Task: estimate the PBE+U result for rhombohedral KNiAsO₄ in R-3.
Answer: magnetic moment 0.00 μB per formula unit

Task: estimate the r²SCAN result for hexagonal Nd₅Ru₁₉P₁₂ in P-62m (remark: 4f moments left out).
Answer: magnetic moment 0.00 μB per formula unit

Q: What does HSE06 give for cubic tetramanganese nitride in Pm-3m?
A: The magnetic moment is 15.35 μB per formula unit.

Task: estimate the HSEsol result for cubic CsP₂N₃F₂ in P4₃32.
Answer: magnetic moment 0.00 μB per formula unit

Task: estimate the r²SCAN+rVV10 result for LaPa3C4 in P4/mmm.
Answer: magnetic moment 0.00 μB per formula unit

Q: What does r²SCAN give for tetragonal HfPdAg in I4mm?
A: The magnetic moment is 0.00 μB per formula unit.

Task: estimate the r²SCAN result for C14 MoBe₂ in P6₃/mmc.
Answer: magnetic moment 0.00 μB per formula unit

Task: estimate the PBEsol result for tetragonal CaZrGe in P4/nmm.
Answer: magnetic moment 0.00 μB per formula unit

Q: What does r²SCAN give for rhombohedral Mn₂Fe₂Co in R-3m?
A: The magnetic moment is 14.44 μB per formula unit.

Task: estimate the r²SCAN result for cubic VFe in Fd-3m.
Answer: magnetic moment 1.0 μB per formula unit

Task: estimate the r²SCAN result for tetragonal AgAlGeSe₄ in I-4.
Answer: magnetic moment 0.00 μB per formula unit

Task: estimate the r²SCAN+D4 result for 3R-zirconium dichloride in R3m.
Answer: magnetic moment 0.00 μB per formula unit

Q: What does r²SCAN give for orthorhombic SrWO₂N in Pmma?
A: The magnetic moment is 0.00 μB per formula unit.

Q: What does r²SCAN give for tetragonal VRh₅In₄ in P4/mmm?
A: The magnetic moment is 0.00 μB per formula unit.

Task: estimate the r²SCAN+U result for orthorhombic PdCr₂O₆ in Cmmm (remark: the magnetic order is undecided).
Answer: magnetic moment 3.95 μB per formula unit

Q: What does PBE+D3(BJ) give for monoclinic VPtS₄ in P2/m (remark: another spin order may be lower)?
A: The magnetic moment is 1.08 μB per formula unit.

Q: What does r²SCAN give for tetragonal technetium mononitride in P4/mbm?
A: The magnetic moment is 0.00 μB per formula unit.

Q: What does HSE06 give for monoclinic Cu₂B₂Se₃S in C2?
A: The magnetic moment is 0.00 μB per formula unit.

Task: estimate the LDA result for tetragonal Sc₂Ni₉Ga in P4/mmm (remark: another spin order may be lower).
Answer: magnetic moment 0.71 μB per formula unit

Q: What does r²SCAN give for scheelite-type praseodymium(III) arsenate (remark: 4f moments left out)?
A: The magnetic moment is 0.00 μB per formula unit.

Q: What does HSEsol give for rhombohedral Li₅Ba₂Sb₃ in R3m?
A: The magnetic moment is 0.00 μB per formula unit.

Task: estimate the LDA result for CrAu8 in I4/mmm.
Answer: magnetic moment 4.28 μB per formula unit

Q: What does r²SCAN give for monoclinic calcium pyroborate in P2₁/c?
A: The magnetic moment is 0.00 μB per formula unit.

Q: What does r²SCAN give for KBaGeP2 in Fmmm?
A: The magnetic moment is 0.00 μB per formula unit.